First-principles data

Q: What does r2SCAN+rVV10 give for monoclinic potassium scandium selenide KSc5Se8 (C2/m, monoclinic)?
A: The volume of the unit cell is 705.0 Å³, the number of atoms in the cell is 28 and the volume per atom is 25.18 Å³.